Simulation summary

Cs3K3TeS2Se3 (R3) by hybrid DFT (HSE06) → volume of the unit cell (hexagonal axes, 36 atoms) 1474 Å³
In₂TlSbS₄ (I4̄2m) by PET-MAD-S 1.6 (machine-learned potential) → volume of the unit cell (16 atoms) 446.4 Å³, volume per atom 27.90 Å³
RbFe3O5 (R32) by DFT (r2SCAN) → volume of the unit cell (hexagonal axes, 54 atoms) 641.5 Å³
Cs₂Se (Fdd2) by DFT (r2SCAN) → volume of the unit cell (24 atoms) 1160 Å³
Ni₉Fe₂Si (P4/mmm) by DFT-PBEsol → volume of the unit cell (12 atoms) 126.3 Å³
Ga₃Ni₃Ge₄ (Im3̄m) by DFT (r2SCAN) → volume of the unit cell 595.6 Å³, number of formula units Z 4
1T-PtTe₂ by DFT-PBE → volume of the unit cell 80.17 Å³, number of atoms in the cell 3
Pt₃Co₃Ti₂ (R3̄m) by DFT-PBEsol → volume of the unit cell (hexagonal axes) 316.4 Å³, number of atoms in the cell 24
GaIrLaSi (Cmcm) by DFT-PBEsol → volume of the unit cell 316.7 Å³, number of formula units Z 4
Na₂K₂PCl (Pmn2₁) by PW91 → volume of the unit cell (Z = 2) 353.7 Å³, volume per atom 29.48 Å³
Fe₃Se₄ (P1̄) by DFT (r2SCAN) → volume of the unit cell (Z = 2) 288.7 Å³
ZnCoMn₂ (P4mm) by HSE12s (remark: doubtful) → volume of the unit cell (4 atoms) 65.63 Å³
Zn₁₀Au₃PdMg₂ (Cm) by DFT-PBEsol → volume of the unit cell 499.9 Å³, number of formula units Z 2
WZrS2Se2 (P3m1) by rev-vdW-DF2 → volume of the unit cell 128.6 Å³, number of atoms in the cell 6
BeNaAgSiSe4 (I-4) by DFT-PBEsol → volume of the unit cell 359.2 Å³, number of atoms in the cell 16
AlIn₃As₄ (Pmm2) by DFT-PBEsol → volume of the unit cell 213.5 Å³, number of formula units Z 1